La2ICl5 (Pm)
functional: r2SCAN+rVV10
E_above_hull: 21 meV/atom
cohesive energy per atom: 4.73 eV/atom
ρ: 4.29 g/cm^3
formation energy with SOC: -2.668 eV/atom

RbAlVF6 (Imma)
functional: r2SCAN+U
E_above_hull: 0.0 meV/atom
ρ: 3.58 g/cm^3

Sr2BiInS5 (Cmc21)
functional: r2SCAN+rVV10
E_above_hull: 0.0 meV/atom
cohesive energy per atom: 4.19 eV/atom
ρ: 4.88 g/cm^3
formation energy with SOC: -1.431 eV/atom

C₄H₁₄Br₄N₂Pb (P-1)
functional: r2SCAN+rVV10
E_above_hull: 49 meV/atom
cohesive energy per atom: 3.73 eV/atom
ρ: 3.17 g/cm^3
formation energy with SOC: -0.431 eV/atom

Te₂SeO₇ (Pmn2₁)
functional: r2SCAN+rVV10
E_above_hull: 37 meV/atom
cohesive energy per atom: 3.70 eV/atom
ρ: 4.92 g/cm^3
formation energy with SOC: -0.926 eV/atom
measured: density = 4.82 g/cm³ (directly measured density, not X-ray)

Ca₂PaF₁₁ (Ibam)
functional: r2SCAN meta-GGA
E_above_hull: 50 meV/atom
cohesive energy per atom: 4.95 eV/atom
ρ: 3.58 g/cm^3
formation energy with SOC: -3.511 eV/atom

Rb2MnPo2S6 (P63/mcm)
functional: r2SCAN+rVV10
E_above_hull: 1 meV/atom
cohesive energy per atom: 3.30 eV/atom
ρ: 4.48 g/cm^3
formation energy with SOC: -0.637 eV/atom

PbTi(BO₃)₂ (R-3)
functional: r2SCAN meta-GGA
E_above_hull: 12 meV/atom
cohesive energy per atom: 6.27 eV/atom
ρ: 5.42 g/cm^3
formation energy with SOC: -2.544 eV/atom